| formula | symmetry | theory | result |
|---|---|---|---|
| RaNp(PO4)2 | C2/c | r²SCAN | Np-site μ_spin magnitude (incl. SOC) 2.54 μ_B |
| RbLiSnCl6 | P312 | HSE06+BSE | binding energy E_b of the lowest-energy direct exciton 2.002 eV; optical gap (lowest bright exciton) 3.087 eV |